SnAs2O6F2 (P-3m1) by SevenNet-0+D3(BJ) (machine-learned potential) -> atomic volume 15 Å3/atom
LiCu4 (I4/m), (231) surface by r²SCAN -> γ_surf 1.4 J/m^2
V2Mo3Cr (Cmmm) by r²SCAN -> calculated Eg 0.0 eV
Ti2VZnN (P4/mmm) by r²SCAN -> plasma energy ħω_p 1.14 eV, rms Fermi velocity ⟨v_F²⟩^(1/2) 1.64 ×10⁵ m/s, ρλ 65.7 ×10⁻¹⁶ Ω m², lowest Drude plasma frequency 1.11 eV, maximum plasma frequency 1.21 eV, resistivity × MFP along the best axis 56.7 ×10⁻¹⁶ Ω m²